| formula | symmetry | system | theory | remark | result | measured |
|---|---|---|---|---|---|---|
| LaTiSn₃ | #194 | - | DFT (r2SCAN) | - | electrons per atom (filled shells, Sn 5s) 1.4; band centre from the Fermi level (filled shells, Sn 5s) -7.69 eV; electrons per atom (filled shells, Sn 5p) 2.7; band centre from the Fermi level (filled shells, Sn 5p) -2.76 eV | - |
| Hf₂TiPt₄Sb₄ | #121 | - | DFT (r2SCAN) | - | electrons per atom (filled shells, Sb 5s) 1.6; band centre from the valence band top (filled shells, Sb 5s) -9.90 eV; electrons per atom (filled shells, Sb 5p) 3.6; band centre from the valence band top (filled shells, Sb 5p) -3.43 eV | - |
| PbHgGa₂I₈ | #12 | - | r2SCAN+rVV10 | - | mean Bader charge (Pb) 1.05 e; mean Bader charge (Hg) -0.02 e; mean Bader charge (Ga) 1.04 e; mean Bader charge (I) -0.39 e | - |
| CuPdTe₂ | #12 | - | DFT (r2SCAN) | - | formation energy -0.19 eV per atom | - |
| LiTaRuGe | F-43m | - | SCAN | - | electron effective mass 0.36 electron masses | - |
| MgHgSn₂As₄ | #82 | valence-band holes | r2SCAN + spin-orbit coupling | The undoped crystal's own electrons and holes change the coefficient by 10 μV/K or more up to 10¹⁸ per cm³ at 300 K, up to 10¹⁹ at 600 K and up to 10²⁰ at 900 K, and the second set's often at heavier doping and lower temperature too. Those values, of which some even have their sign reversed, hang on the gap, and on giving electrons and holes the same relaxation time. r2SCAN usually makes a gap too narrow. HSE06 gives these bands a gap of 0.41 eV | Seebeck coefficient at 600 K (doping 1e+18 per cm³) -60 μV/K; Seebeck coefficient at 600 K (doping 1e+19 per cm³) 255 μV/K; Seebeck coefficient at 600 K (doping 1e+20 per cm³) 204 μV/K; Seebeck coefficient at 600 K (doping 1e+21 per cm³) 86 μV/K | - |
| CaZn2P2 | P-3m1 | - | LAK | - | formation energy -0.85 eV per atom | - |
| iron(II) tungstate | #60 | - | r2SCAN+U | - | energy above hull 41 meV/atom; density 7.39 g/cm³ | FeWO4 (ferberite, P2/c): density 7.51 g/cm³ (298 K) |